Computed values

r2SCAN+rVV10 gives Tl5AcS4 (C2/m) a main component V_zz of the EFG tensor at Ac of 9.22 ×10²¹ V/m² and an Ac-site field-gradient asymmetry parameter of 0.38.